Simulation summary

DFT (r2SCAN) gives Ti₄MnRh (P4/mmm) a Ti 3d partial density of states at the Fermi level per eV per Ti atom of 0.89, a Mn 3d partial density of states at the Fermi level per eV per Mn atom of 1.13 and a Rh 4d partial density of states at the Fermi level per eV per Rh atom of 0.27.
DFT (r2SCAN) gives Ce3Nd4SmN8 (R-3m) an avg. Bader vol. (Ce) of 17.8 Å³, an avg. Bader vol. (Nd) of 17.9 Å³, an avg. Bader vol. (Sm) of 16.5 Å³ and an avg. Bader vol. (N) of 15.6 Å³.
DFT (r2SCAN) predicts that Ta2VCo9 (P4/mmm) has an ε″ (interband, 0.5 eV) of 27, an ε″ (interband, 0.75 eV) of 26, an ε″ (interband, 1 eV) of 25, an ε″ (interband, 1.25 eV) of 35, an ε″ (interband, 1.5 eV) of 44 and an ε″ (interband, 2 eV) of 46.
Stillinger-Weber (force field) predicts that ordered Cd₀.₂₅Hg₀.₂₅Zn₀.₅Se (Cm) (+1% uniaxial strain along [100]) has a V/N of 25 A^3/atom.
r2SCAN+U gives Cr4V2O9 (P-3c1) a Cr c-axis RMS displacement at 298 K of 0.056 Å, an rms displacement of Cr perpendicular to c at 298 K of 0.054 Å, a V c-axis RMS displacement at 298 K of 0.056 Å, an rms displacement of V perpendicular to c at 298 K of 0.056 Å, an O c-axis RMS displacement at 298 K of 0.068 Å and an rms displacement of O perpendicular to c at 298 K of 0.065 Å.
DFT (r2SCAN) predicts that Ca₂MnAlS₅ (Cmc2₁) has a formation energy of -1.6 eV/atom.
DFT (r2SCAN) gives Sc₃Ni₄Ge₂Si₂ (Immm) a bulk modulus K of 145 GPa.
r2SCAN+rVV10 with HSE06 band edges gives an orthorhombic SrSn (010)/hexagonal MoTe₂ (0001) Schottky contact (remark: this method failed a lab check: a barrier's change between two metals on one substrate) a Schottky barrier height for electrons of 0.246 eV and a Schottky barrier height for holes of 0.962 eV.
hybrid DFT (HSE06) gives migration of the B interstitial in MgO (3+ charge state) an energy barrier for three-dimensional migration of 2.61 eV.
BLYP predicts that TiSn3S8 (R-3m) has a formation energy of -0.5 eV/atom.
DFT (r2SCAN) predicts that Ca₂Pd₄Al₃ (Cmce) has an avg. Bader vol. (Ca) of 13.2 Å³, an avg. Bader vol. (Pd) of 26.6 Å³ and an avg. Bader vol. (Al) of 9.8 Å³.
r2SCAN with HSE06 band edges predicts that N on Sb's site in Zr2Pt2GaSb (I-42d) has a (3-/4-) thermodynamic transition level above the valence band edge of 1.35 eV and a (3-/4-) thermodynamic transition level below the conduction band edge of 0.05 eV.
DFT (r2SCAN) predicts that Y2Zn3Si (Pmm2) has an unscreened Drude plasma frequency ħω_p of 4.29 eV, a lowest unscreened intraband plasma energy over electric-field directions of 3.67 eV, a lowest-energy plasmon of 14.24 eV, a localised surface plasmon Q factor (−ε_1/ε_2) for 633 nm light of 0.39, an α_s (opaque sample) of 44 % and a luminous transmittance T_lum for a 10 nm thin film of 46 %.
r2SCAN shifted to the HSE06 gap gives Sr2La2CuTi3O12 (P4/mmm) a calculated absorption threshold measured from the band-gap energy of 1.11 eV, an energy at which direct absorption first reaches 10 per micrometre of 2.57 eV, a direct absorption coefficient at 589 nm of 0.00 per μm and a limiting efficiency of a 0.5-micrometre-thick solar cell based on the direct absorption spectrum of 5.7 %.
DFT (r2SCAN) predicts that ScZr₄As₅ (Immm) has an average Sc Bader charge of 1.63 e, an average Zr Bader charge of 1.69 e and an average As Bader charge of -1.68 e.
r2SCAN+U predicts that CaLaFeTaO₆ (Pc) has a Ta–O nearest-neighbor distance of 1.98 Å, a Fe–O nearest-neighbor distance of 2.07 Å, a Ca–O nearest-neighbor distance of 2.36 Å and a La–O nearest-neighbor distance of 2.40 Å.
DFT (r2SCAN) gives LaY₃B₂₄ (P4/mmm) a shortest B–B distance of 1.63 Å, an Y–B nearest-neighbor distance of 2.96 Å and a La–B nearest-neighbor distance of 3.02 Å.
SCAN+rVV10 predicts that Se_Te⁰ (next to 4 Cd) in Cd₅HgSe₄Te₂ (Cm) (36-atom cell, from the pure elements) (remark: doubtful: it includes the strain energy of another functional's geometry) has a ΔE_f of -0.4 eV.
hybrid DFT (HSE06) gives the (010) surface of Ru2SeS3 (P21) (ending in SeS over 2 Ru, from the bulk band edges) a surface electron affinity χ of 4.3 eV.
DFT (r2SCAN) gives BaCoAgP (P4/nmm) a plasma energy of 3.50 eV, a √⟨v_F²⟩ of 4.30 ×10⁵ m/s, a bulk resistivity × electron mean free path of 19.8 ×10⁻¹⁶ Ω m², a lowest plasma frequency ω_p of 1.17 eV, a largest principal plasma frequency of 4.21 eV and a resistivity × MFP along the best axis of 14.0 ×10⁻¹⁶ Ω m².
DFT (r2SCAN) predicts that Sc₄PtGeO (Cmcm) has a magnitude of C_Q(O) of 1.72 MHz and a frequency of the uppermost O NQR line of 0.516 MHz.
DFT (LDA) gives anti-ThCr2Si2-type La₂BiO₂ a N(E) within ~0.2 eV of E_F of 0.164 states/eV per atom.
r2SCAN+rVV10 gives amorphous zirconium aluminum oxide (Zr₀.₅₃Al₀.₄₇O₁.₇₆₅) (remark: a learned potential made the glass) a mass per unit volume of 4.61 g cm⁻³.
In the lab, LiIO3 (P63) shows a Debye temperature of 311.2 K (hexagonal, 298 K, from elastic constants, Hill average of measured adiabatic single-crystal elastic constants). DFT (r2SCAN) predicts that LiIO₃ (P6₃) has an ω_max of 840 1/cm, a maximum ω_LO(Γ) of 840 1/cm, a phonon band center of 352 1/cm, a Debye temp. (from avg. phonon frequency) of 674 K, a largest phonon band gap of 239 1/cm and a phonon zero-point energy E_ZP of 65.4 meV per atom.
evGW@r2SCAN gives Bi₃S₃O₂ (I4/mmm) (at 2 GPa) a calculated direct band gap of 0.767 eV.
DFT (r2SCAN) predicts that RbLi7Si2O8 (C2/m) has an EFG tensor eigenvalue V_zz for Rb of 2.16 ×10²¹ V/m², a Rb-site field-gradient asymmetry parameter of 0.54, a magnitude of C_Q(Rb) of 6.98 MHz and a frequency of the uppermost Rb NQR line of 3.66 MHz.
DFT (r2SCAN) predicts that CuBO₂ (I4̄2d) has a position of the strongest Raman peak of 147 1/cm, an area % of the strongest Raman peak of 57, an absolute Raman efficiency of the dominant peak of 190 ×10⁻⁹ per cm per sr, a Raman scattering efficiency dS/dΩ summed over all modes of 340 ×10⁻⁹ per cm per sr and a Tr(ε_∞)/3 of 4.32.
DFT (r2SCAN) predicts that MgTiIrAl (F4̄3m) has a position of the strongest Raman peak of 280 1/cm, an area % of the strongest Raman peak of 86, an absolute Raman efficiency of the dominant peak of 6500 ×10⁻⁹ per cm per sr, a Raman scattering efficiency dS/dΩ summed over all modes of 7500 ×10⁻⁹ per cm per sr and a Tr(ε_∞)/3 of 18.96.
r2SCAN+rVV10 with HSE06 band edges gives N vacancy in C9H5CrNO4 (P21/c) a zero-phonon line energy E_ZPL for capture of a hole by the defect with charge -1 of 1.56 eV, a lattice relaxation energy for hole capture by the -1 charge state of 0.46 eV, an avg. phonon energy (h⁺ capture at q = -1) of 115 meV, a classical energy barrier for hole capture by multiphonon emission at charge -1 of 0.66 eV, an emission maximum assuming radiative hole capture by a center of charge -1 of 1.10 eV and a PL band width W(300 K) for hole capture by the -1 state of 0.55 eV.
r2SCAN with HSE06 band edges gives Si_Ga in CuGa₃As₂Se₂ (P4̄m2) (site 1d at 0 0 0.5, in the growth that favours it most) an E_form at the VBM (q = +1) of -0.09 eV and an E_form at the VBM (q = 0) of 0.87 eV.
DFT (r2SCAN) predicts that Cr₅Al (Cmmm) has a formation energy of -0.1 eV/atom.
r2SCAN+U and HSE06 predicts that NiMn2SnO6 (P1) (remark: signs depend on the cell's orientation) has an e21 coefficient of 0.15 C/m², an e22 coefficient of -0.06 C/m², an e23 coefficient of 0.16 C/m², an e24 coefficient of -0.19 C/m², an e25 coefficient of -0.09 C/m² and an e26 coefficient of -0.29 C/m².